Tl$_{2}$HgF$_{8}$ (C2/m, monoclinic) by HSE06 hybrid DFT → computed least direct gap 2.72 eV, computed band gap with spin-orbit coupling 2.57 eV, computed least direct gap with spin-orbit coupling 2.62 eV
Mg$_{3}$Nb$_{4}$O$_{12}$F$_{2}$ (R$\bar{3}$m, rhombohedral) by HSE06 hybrid DFT → computed least direct gap 4.47 eV, computed band gap with spin-orbit coupling 4.01 eV
Cs$_{2}$TeO$_{3}$ (P321, trigonal) by r2SCAN+rVV10 → computed least direct gap 3.98 eV, computed band gap with spin-orbit coupling 3.82 eV
Ni$_{4}$TiS$_{4}$ (I$\bar{4}$2m, tetragonal) by HSE06 hybrid DFT → computed least direct gap 1.09 eV